First-principles data

* cadmium zinc selenide CdZnSe2 in P-4m2, -3% axial strain along [001] at fixed cross-section: GGA-PBEsol (remark: doubtful) axial stress under uniaxial loading (tensile positive) -2.232 GPa